Q: What does r2SCAN+rVV10 give for C12H10BrNO (space group P-1)?
A: The number of 2p electrons per carbon atom in filled states is 2.8, the mean energy of the filled carbon 2p states measured from the valence band edge is -4.74 eV, the number of 1s electrons per hydrogen atom in filled states is 0.7, the mean energy of the filled hydrogen 1s states measured from the valence band edge is -5.45 eV, the number of 2p electrons per oxygen atom in filled states is 4.6 and the mean energy of the filled oxygen 2p states measured from the valence band edge is -2.99 eV.

Task: estimate the r2SCAN+rVV10 result for Rb3KAu6S5 (space group P31m, trigonal).
Answer: number of 4p electrons per rubidium atom in filled states 6.0, mean energy of the filled rubidium 4p states measured from the valence band edge -10.75 eV, number of 3p electrons per potassium atom in filled states 6.0, mean energy of the filled potassium 3p states measured from the valence band edge -13.34 eV, number of 5d electrons per gold atom in filled states 9.6 and mean energy of the filled gold 5d states measured from the valence band edge -3.19 eV

Q: What does r²SCAN give for Ca3Tl2Pb (space group Cmmm, orthorhombic)?
A: The number of 6p electrons per lead atom in filled states is 3.5 and the occupied Pb 6p band centre relative to EF is -1.76 eV.

Task: estimate the r2SCAN+rVV10 result for Mo3S7Cl4 (space group P21/c).
Answer: number of 4d electrons per molybdenum atom in filled states 5.0, number of 3p electrons per sulfur atom in filled states 4.1, mean energy of the filled sulfur 3p states measured from the valence band edge -3.79 eV, number of 3p electrons per chlorine atom in filled states 5.4 and mean energy of the filled chlorine 3p states measured from the valence band edge -2.56 eV

Q: What does r²SCAN give for K4CaUSi4O14 (space group P-4n2)?
A: The number of 3p electrons per silicon atom in filled states is 0.9, the mean energy of the filled silicon 3p states measured from the valence band edge is -4.15 eV, the number of 2p electrons per oxygen atom in filled states is 5.0 and the mean energy of the filled oxygen 2p states measured from the valence band edge is -2.25 eV.

Q: What does r²SCAN give for Ti2IrB2 (space group P4/mbm, tetragonal)?
A: The number of 3d electrons per titanium atom in filled states is 2.8, the occupied Ti 3d band centre relative to EF is -2.87 eV, the number of 5d electrons per iridium atom in filled states is 7.8, the occupied Ir 5d band centre relative to EF is -4.12 eV, the number of 2p electrons per boron atom in filled states is 2.7 and the occupied B 2p band centre relative to EF is -4.02 eV.

Q: What does r²SCAN give for Ba3Pd4Sn2 (space group C2/m)?
A: The number of 5p electrons per barium atom in filled states is 6.0, the occupied Ba 5p band centre relative to EF is -13.89 eV, the number of 4d electrons per palladium atom in filled states is 9.5, the occupied Pd 4d band centre relative to EF is -2.77 eV, the number of 5s electrons per tin atom in filled states is 1.6 and the occupied Sn 5s band centre relative to EF is -7.41 eV.

Q: What does r²SCAN give for La2NiZn3Ge4 (space group P-4m2, tetragonal)?
A: The number of 3d electrons per zinc atom in filled states is 9.9, the occupied Zn 3d band centre relative to EF is -8.02 eV, the number of 4s electrons per germanium atom in filled states is 1.5, the occupied Ge 4s band centre relative to EF is -8.84 eV, the number of 4p electrons per germanium atom in filled states is 3.3 and the occupied Ge 4p band centre relative to EF is -3.26 eV.

Task: estimate the r²SCAN result for Ra2As6O11 (space group P1, triclinic).
Answer: number of 4s electrons per arsenic atom in filled states 1.3, mean energy of the filled arsenic 4s states measured from the valence band edge -7.01 eV, number of 4p electrons per arsenic atom in filled states 1.8, mean energy of the filled arsenic 4p states measured from the valence band edge -3.85 eV, number of 2p electrons per oxygen atom in filled states 5.0 and mean energy of the filled oxygen 2p states measured from the valence band edge -3.05 eV

Task: estimate the r²SCAN result for Mg2Ir5AlSi2 (space group P4/mbm, tetragonal).
Answer: number of 5d electrons per iridium atom in filled states 8.3, occupied Ir 5d band centre relative to EF -3.27 eV, number of 3p electrons per aluminum atom in filled states 2.3, occupied Al 3p band centre relative to EF -4.31 eV, number of 3p electrons per silicon atom in filled states 2.9 and occupied Si 3p band centre relative to EF -5.51 eV

Q: What does r2SCAN+U give for CuPdPt2O6 (space group Cmmm, orthorhombic)?
A: The number of 3d electrons per copper atom in filled states is 9.2, the mean energy of the filled copper 3d states measured from the valence band edge is -4.51 eV, the number of 4d electrons per palladium atom in filled states is 8.5, the mean energy of the filled palladium 4d states measured from the valence band edge is -2.78 eV, the number of 5d electrons per platinum atom in filled states is 7.6 and the mean energy of the filled platinum 5d states measured from the valence band edge is -4.55 eV.

Q: What does r²SCAN give for La2RuAu3Al4 (space group P-4m2, tetragonal)?
A: The number of 5d electrons per lanthanum atom in filled states is 2.1, the occupied La 5d band centre relative to EF is -2.44 eV, the number of 4f electrons per lanthanum atom in filled states is 0.2, the occupied La 4f band centre relative to EF is -1.88 eV, the number of 4d electrons per ruthenium atom in filled states is 7.6 and the occupied Ru 4d band centre relative to EF is -1.99 eV.

Q: What does r²SCAN give for Ti2TaNb2B6 (space group Cmmm, orthorhombic)?
A: The number of 2p electrons per boron atom in filled states is 2.5 and the occupied B 2p band centre relative to EF is -4.54 eV.

Task: estimate the r2SCAN+U result for FeIn2PuO8 (space group Cmmm, orthorhombic).
Answer: number of 6d electrons per plutonium atom in filled states 1.6, mean energy of the filled plutonium 6d states measured from the valence band edge -3.90 eV, number of 5f electrons per plutonium atom in filled states 4.7, mean energy of the filled plutonium 5f states measured from the valence band edge -2.29 eV, number of 2p electrons per oxygen atom in filled states 4.7 and mean energy of the filled oxygen 2p states measured from the valence band edge -2.40 eV

Q: What does r²SCAN give for Mn4Sb3 (space group C2/m, monoclinic)?
A: The number of 3d electrons per manganese atom in filled states is 5.6, the occupied Mn 3d band centre relative to EF is -3.34 eV, the number of 5s electrons per antimony atom in filled states is 1.8, the occupied Sb 5s band centre relative to EF is -9.74 eV, the number of 5p electrons per antimony atom in filled states is 4.0 and the occupied Sb 5p band centre relative to EF is -3.21 eV.

Task: estimate the r2SCAN+U result for Mg2FeAsO6 (space group R3, rhombohedral).
Answer: number of 2p electrons per oxygen atom in filled states 5.2 and mean energy of the filled oxygen 2p states measured from the valence band edge -2.48 eV

Q: What does r²SCAN give for CeMgSn (space group Pnma)?
A: The number of 5p electrons per tin atom in filled states is 3.6 and the occupied Sn 5p band centre relative to EF is -2.32 eV.

Q: What does r²SCAN give for YMnFeB2 (space group I-4m2)?
A: The number of 4d electrons per yttrium atom in filled states is 2.0, the occupied Y 4d band centre relative to EF is -3.13 eV, the number of 3d electrons per manganese atom in filled states is 5.8, the occupied Mn 3d band centre relative to EF is -2.38 eV, the number of 3d electrons per iron atom in filled states is 6.7 and the occupied Fe 3d band centre relative to EF is -2.59 eV.

Task: estimate the r²SCAN result for CoNi5Pd2 (space group Immm, orthorhombic).
Answer: number of 3d electrons per cobalt atom in filled states 7.7, occupied Co 3d band centre relative to EF -3.16 eV, number of 3d electrons per nickel atom in filled states 8.8, occupied Ni 3d band centre relative to EF -2.20 eV, number of 4d electrons per palladium atom in filled states 9.3 and occupied Pd 4d band centre relative to EF -3.09 eV

Task: estimate the r2SCAN+rVV10 result for Mg2In5Bi5 (space group C2/m, monoclinic).
Answer: number of 5s electrons per indium atom in filled states 1.4, occupied In 5s band centre relative to EF -4.87 eV, number of 5p electrons per indium atom in filled states 1.7, number of 6s electrons per bismuth atom in filled states 1.7, occupied Bi 6s band centre relative to EF -10.93 eV and number of 6p electrons per bismuth atom in filled states 3.5

Task: estimate the r²SCAN result for ScCuIn (space group P-62m, hexagonal).
Answer: number of 3d electrons per scandium atom in filled states 1.9, occupied Sc 3d band centre relative to EF -1.81 eV, number of 3d electrons per copper atom in filled states 9.7, occupied Cu 3d band centre relative to EF -3.44 eV, number of 5s electrons per indium atom in filled states 1.2 and occupied In 5s band centre relative to EF -6.09 eV

Q: What does r²SCAN give for YSc2Pd4Al (space group R-3m, rhombohedral)?
A: The number of 3p electrons per aluminum atom in filled states is 2.4 and the occupied Al 3p band centre relative to EF is -3.20 eV.

Q: What does r²SCAN give for AgSeF6 (space group P312)?
A: The number of 4d electrons per silver atom in filled states is 9.7, the occupied Ag 4d band centre relative to EF is -1.74 eV, the number of 4p electrons per selenium atom in filled states is 1.5, the occupied Se 4p band centre relative to EF is -7.99 eV, the number of 2p electrons per fluorine atom in filled states is 5.4 and the occupied F 2p band centre relative to EF is -4.61 eV.

Q: What does r²SCAN give for CsNbO(SO4)2 (space group Pnma, orthorhombic)?
A: The number of 5p electrons per cesium atom in filled states is 6.0, the mean energy of the filled cesium 5p states measured from the valence band edge is -5.14 eV, the number of 4d electrons per niobium atom in filled states is 2.6, the mean energy of the filled niobium 4d states measured from the valence band edge is -3.63 eV, the number of 3p electrons per sulfur atom in filled states is 1.2 and the mean energy of the filled sulfur 3p states measured from the valence band edge is -6.05 eV.

Task: estimate the r²SCAN result for NbV2Mo3 (space group P4/mmm).
Answer: number of 4d electrons per niobium atom in filled states 4.2, occupied Nb 4d band centre relative to EF -2.22 eV, number of 3d electrons per vanadium atom in filled states 3.8, occupied V 3d band centre relative to EF -1.57 eV, number of 4d electrons per molybdenum atom in filled states 5.3 and occupied Mo 4d band centre relative to EF -2.10 eV

Task: estimate the r²SCAN result for Y3AgGa3 (space group C2/m, monoclinic).
Answer: number of 4d electrons per yttrium atom in filled states 1.9, occupied Y 4d band centre relative to EF -1.82 eV, number of 4d electrons per silver atom in filled states 9.7, occupied Ag 4d band centre relative to EF -5.32 eV, number of 4s electrons per gallium atom in filled states 1.1 and occupied Ga 4s band centre relative to EF -6.37 eV

Task: estimate the r²SCAN result for Hf2V3W (space group R-3m, rhombohedral).
Answer: number of 5d electrons per hafnium atom in filled states 3.1, occupied Hf 5d band centre relative to EF -1.30 eV, number of 3d electrons per vanadium atom in filled states 3.9, occupied V 3d band centre relative to EF -1.13 eV, number of 5d electrons per tungsten atom in filled states 5.3 and occupied W 5d band centre relative to EF -1.82 eV

Q: What does r2SCAN+rVV10 give for Ba4AuBi2 (space group R-3m)?
A: The number of 5p electrons per barium atom in filled states is 6.0, the occupied Ba 5p band centre relative to EF is -14.73 eV, the number of 5d electrons per gold atom in filled states is 9.9, the occupied Au 5d band centre relative to EF is -4.70 eV, the number of 6s electrons per bismuth atom in filled states is 1.8 and the occupied Bi 6s band centre relative to EF is -10.66 eV.

Task: estimate the r²SCAN result for Mg2RhB6 (space group Pbam).
Answer: number of 4d electrons per rhodium atom in filled states 8.0, occupied Rh 4d band centre relative to EF -4.08 eV, number of 2p electrons per boron atom in filled states 2.8 and occupied B 2p band centre relative to EF -4.49 eV

Task: estimate the r²SCAN result for AgGeIO6 (space group P-31c).
Answer: number of 5p electrons per iodine atom in filled states 1.5, mean energy of the filled iodine 5p states measured from the valence band edge -7.72 eV, number of 2p electrons per oxygen atom in filled states 4.8 and mean energy of the filled oxygen 2p states measured from the valence band edge -4.08 eV

Task: estimate the r2SCAN+U result for V4O3F9 (space group P1).
Answer: number of 3d electrons per vanadium atom in filled states 2.9, mean energy of the filled vanadium 3d states measured from the valence band edge -3.55 eV, number of 2p electrons per oxygen atom in filled states 4.6, mean energy of the filled oxygen 2p states measured from the valence band edge -3.99 eV, number of 2p electrons per fluorine atom in filled states 5.6 and mean energy of the filled fluorine 2p states measured from the valence band edge -4.96 eV

Q: What does r²SCAN give for Ba2ScSnO6 (space group Fm-3m, cubic)?
A: The number of 5p electrons per barium atom in filled states is 5.9, the occupied Ba 5p band centre relative to EF is -10.27 eV, the number of 3d electrons per scandium atom in filled states is 1.3, the occupied Sc 3d band centre relative to EF is -2.17 eV, the number of 5s electrons per tin atom in filled states is 0.6 and the occupied Sn 5s band centre relative to EF is -5.86 eV.